Computed values

r2SCAN meta-GGA gives ordered Ga2Se1.5S0.5Te [Cm] a Se–neighbour distance averaged over the 3 closest atoms of 2.456 Å and a S–neighbour distance averaged over the 3 closest atoms of 2.337 Å.